Simulation summary

Mg6GeO8 in Fm-3m, (100) facet
functional: DFT (r2SCAN)
remark: on (100), with the saddle 1.44 eV below the gas
dissociative adsorption barrier of gas-phase NH3 with the functional used in this calculation: 0.00 eV